{"formula": "ZrTaV6", "sg": "Amm2", "xc": "r²SCAN", "volume of the unit cell [Å³]": 241.4, "number of atoms in the cell": 16}
{"formula": "La5YSb6", "sg": "#12", "xc": "PET-OMAD-S (machine-learned potential)", "volume of the unit cell [Å³]": 795.7, "number of formula units Z": 2}
{"formula": "C12H24Ca2CoN6O24", "sg": "#2", "xc": "r2SCAN+U+rVV10", "volume of the unit cell (Z = 1) [Å³]": 650.0}
{"formula": "GeBiSbSe4", "sg": "#119", "xc": "PBEsol", "volume of the unit cell (Z = 2) [Å³]": 368.3}
{"formula": "Cu9Au5", "sg": "#12", "xc": "r²SCAN", "volume of the unit cell [Å³]": 383.9, "number of atoms in the cell": 28}
{"formula": "CrB-type ZrAl", "xc": "PET-OMat-S (machine-learned potential)", "volume of the unit cell (8 atoms) [Å³]": 158.0}
{"formula": "ordered TaGe0.5Sn0.5", "sg": "#156", "xc": "PBE", "volume of the unit cell [Å³]": 88.22, "number of atoms in the cell": 4}
{"formula": "HgSc2Se2Te2", "sg": "#5", "xc": "PET-OMat-S (machine-learned potential)", "volume of the unit cell (14 atoms) [Å³]": 481.8}
{"formula": "Sr(NH3)2Br2", "sg": "C2/m", "xc": "r2SCAN+rVV10", "volume of the unit cell [Å³]": 369.8, "number of formula units Z": 2}
{"formula": "SnGe6S2Se5", "sg": "#12", "xc": "PET-MAD-S 1.6 (machine-learned potential)", "volume of the unit cell (Z = 2) [Å³]": 643.0}
{"formula": "RuGe", "sg": "#221", "xc": "PBEsol", "volume of the unit cell [Å³]": 27.05, "number of atoms in the cell": 2}
{"formula": "MgBe2As2", "sg": "#164", "xc": "vdW-DF-cx", "volume of the unit cell (Z = 1) [Å³]": 80.53, "volume per atom [Å³]": 16.11}
{"formula": "TlSb2Se", "sg": "#2", "xc": "PBEsol", "volume of the unit cell (Z = 2) [Å³]": 245.2}
{"formula": "Mn4Co8Ge3Si", "sg": "#166", "xc": "r²SCAN", "volume of the unit cell (hexagonal axes) [Å³]": 543.8, "number of formula units Z": 3, "volume per atom [Å³]": 11.33}
{"formula": "BaPtCd", "sg": "#187", "xc": "MACE-MPA-0 (machine-learned potential)", "volume of the unit cell (3 atoms) [Å³]": 88.45, "volume per atom [Å³]": 29.48}
{"formula": "Pb", "sg": "Fm-3m", "xc": "PBEsol", "volume of the unit cell [Å³]": 119.4, "number of atoms in the cell": 4}
{"formula": "InGa3N2As2", "sg": "#156", "xc": "PET-OMAD-S (machine-learned potential)", "volume of the unit cell [Å³]": 142.1, "number of formula units Z": 1}
{"formula": "MgY2O4", "sg": "#139", "xc": "PBEsol", "volume of the unit cell (Z = 2) [Å³]": 164.6, "volume per atom [Å³]": 11.76}
{"formula": "CaSnF6", "sg": "#149", "xc": "PET-OMat-S (machine-learned potential)", "volume of the unit cell (8 atoms) [Å³]": 129.3, "volume per atom [Å³]": 16.16}
{"formula": "C7H7ClO4", "sg": "#2", "xc": "rVV10", "volume of the unit cell (Z = 2) [Å³]": 381.4}
{"formula": "RuAuAg2", "sg": "#25", "xc": "PBEsol", "volume of the unit cell (Z = 1) [Å³]": 63.83}
{"formula": "KBiTiO4", "sg": "#14", "xc": "r2SCAN+rVV10", "volume of the unit cell [Å³]": 398.4, "number of atoms in the cell": 28}
{"formula": "KAg2PS4", "sg": "#121", "xc": "r²SCAN", "volume of the unit cell (Z = 2) [Å³]": 362.7}
{"formula": "A15 trivanadium silicide", "sg": "#223", "xc": "SevenNet-l3i5 (machine-learned potential)", "volume of the unit cell (8 atoms) [Å³]": 104.3, "volume per atom [Å³]": 13.04}